{"formula": "Ge2Br3F", "sg": "C2/m, No. 12", "xc": "r²SCAN+rVV10", "energy above the convex hull [meV/atom]": 72, "cohesive energy [eV atom⁻¹]": 3.15, "density [g/cm³]": 3.87}